Task: estimate the DFT (LDA) result for Zn₂Al (P3̄m1, trigonal).
Answer: cell volume 43.17 Å³ and number of formula units Z 1

Q: What does SevenNet-l3i5 (machine-learned potential) give for CsCl-type RhIn?
A: The cell volume is 34.13 Å³ and the number of formula units Z is 1.

Task: estimate the DFT-PBEsol result for Ni3Sb (P63/mmc).
Answer: cell volume 99.46 Å³ and number of atoms in the cell 8

Q: What does DFT-r2SCAN give for BaPdAg₃ (I4mm, tetragonal)?
A: The cell volume is 233.4 Å³ and the number of atoms in the cell is 10.